compound, space group, theory, result
Au6Sn2Ge, C2/m, r2SCAN meta-GGA, average QTAIM atomic volume of Au 22.4 Å^3; average QTAIM atomic volume of Sn 20.0 Å^3; average QTAIM atomic volume of Ge 15.4 Å^3
NdCrS3, Pnma, r2SCAN meta-GGA, average QTAIM atomic volume of Nd 17.9 Å^3; average QTAIM atomic volume of Cr 9.7 Å^3; average QTAIM atomic volume of S 22.8 Å^3
La3Ni4Ge4, No. 71, r2SCAN meta-GGA, average QTAIM atomic volume of La 21.6 Å^3; average QTAIM atomic volume of Ni 16.2 Å^3; average QTAIM atomic volume of Ge 20.8 Å^3
CuZn2WO6, No. 1, r2SCAN+U, average QTAIM atomic volume of Cu 9.8 Å^3; average QTAIM atomic volume of Zn 9.5 Å^3; average QTAIM atomic volume of W 8.6 Å^3; average QTAIM atomic volume of O 12.0 Å^3
BiCu6O8, No. 225, r2SCAN+U, average QTAIM atomic volume of Bi 14.2 Å^3; average QTAIM atomic volume of Cu 14.2 Å^3; average QTAIM atomic volume of O 12.1 Å^3
Ba2Cu7Al12, No. 174, r2SCAN meta-GGA, average QTAIM atomic volume of Ba 23.9 Å^3; average QTAIM atomic volume of Cu 23.7 Å^3; average QTAIM atomic volume of Al 12.2 Å^3
Zr2Mn4Ga3C3, No. 15, r2SCAN meta-GGA, average QTAIM atomic volume of Zr 13.5 Å^3; average QTAIM atomic volume of Mn 10.3 Å^3; average QTAIM atomic volume of Ga 17.2 Å^3; average QTAIM atomic volume of C 10.7 Å^3
Mn5O9F, No. 1, r2SCAN+U+rVV10, average QTAIM atomic volume of Mn 7.1 Å^3; average QTAIM atomic volume of O 12.5 Å^3; average QTAIM atomic volume of F 11.9 Å^3